DFT results

phonons alone in r2SCAN, at 300 K gives HfCo$_{2}$Si$_{2}$ (I4/mmm) a mean free path of electrons at 300 K in r2SCAN of 11.1 nm.
phonons alone in r2SCAN, at 300 K predicts that LiCaGa$_{3}$ (R-3m) has a mean free path of electrons at 300 K in r2SCAN of 18.2 nm.